{"formula": "Fd-3m ZnGa2O4(100) on P4mm BaTiO3(110), fit 3", "xc": "r²SCAN+rVV10", "shortest interatomic distance across the interface [angstrom]": 1.94, "interfacial dipole [eV]": 2.45}
{"formula": "CrP2Se6", "sg": "R3", "xc": "r2SCAN meta-GGA", "volume per atom [Å3/atom]": 26}
{"formula": "Ag6Zn6Sn", "sg": "Immm", "xc": "r2SCAN meta-GGA", "average QTAIM atomic volume of Ag [Å3]": 18.4, "average QTAIM atomic volume of Zn [Å3]": 13.7, "average QTAIM atomic volume of Sn [Å3]": 23.6}
{"formula": "C11H16NO5P", "sg": "P2_1", "xc": "r²SCAN+rVV10", "m_h* (∥ b) [m₀]": 1.4}
{"formula": "Sr3Cu2RuO9", "sg": "P-3m1", "xc": "r2SCAN meta-GGA", "formation energy from the elements [eV per atom]": -1.8}
{"formula": "Li2ScTiB6", "sg": "P3m1", "xc": "r²SCAN with the coupling to phonons", "r2SCAN Sommerfeld coefficient [mJ/(mol K²)]": 6.60}
{"formula": "Cs5PbS4", "sg": "Pmmn", "xc": "r²SCAN+rVV10", "average Bader charge of Cs [e]": 0.78, "average Bader charge of Pb [e]": 1.00, "average Bader charge of S [e]": -1.22}
{"formula": "SmHS", "sg": "P-6m2", "xc": "r2SCAN meta-GGA", "electron DOS effective mass [m₀]": 0.32, "effective conduction band density of states (300 K) [per cm³]": 4.5e+18, "gap to the next-higher conduction band [eV]": 2.09, "effective mass of holes [m₀]": 0.28, "valence-band density-of-states effective mass [m₀]": 0.36, "VB effective density of states at room temperature [per cm³]": 5.4e+18}
{"formula": "LaRhC2", "sg": "P4_1", "xc": "r2SCAN meta-GGA", "principal component of the electric field gradient at the lanthanum site [×10²¹ V/m²]": 4.98, "EFG asymmetry (La)": 0.54, "La NQCC (absolute value) [MHz]": 24.8, "highest nuclear quadrupole resonance frequency of lanthanum [MHz]": 5.15, "principal component of the electric field gradient at the rhodium site [×10²¹ V/m²]": 19.8, "EFG asymmetry (Rh)": 0.15}
{"formula": "ZrTa2B4", "sg": "Immm", "xc": "r2SCAN meta-GGA", "volume per atom [Å3/atom]": 11}
{"formula": "D019 Ni3In", "case": "T/K = 600", "xc": "r2SCAN meta-GGA", "third-order anharmonic force in classically sampled thermal configurations as a percent of the harmonic force": 25, "percentage contribution of four-phonon processes to the scattering of heat-carrying phonons": 13, "Wigner coherence term as a percentage of total κ_L": 12}
{"formula": "zircon-type TbAsO4", "xc": "HSE06 hybrid DFT", "remark": "4f levels left out", "calculated smallest direct gap [eV]": 6.08}
{"formula": "RbPO3", "sg": "Pnma", "xc": "r²SCAN+SOC", "hole-band spin splitting [meV]": 0.00, "valence-band spin-splitting coefficient α [eV Å]": 0.00, "spin splitting of the conduction band [meV]": 0.00, "CB spin-splitting coefficient α [eV Å]": 0.00}
{"formula": "Cu4TeSe5", "sg": "I4/m", "xc": "BEEF-vdW", "volume per atom [Å3/atom]": 20}
{"formula": "K2Te2", "sg": "P-62m", "xc": "r²SCAN and r²SCAN+rVV10", "static dielectric constant": 6}
{"formula": "La2Ir2Ge2C", "sg": "C2/m", "xc": "r2SCAN meta-GGA", "formation energy from the elements [eV per atom]": -0.8}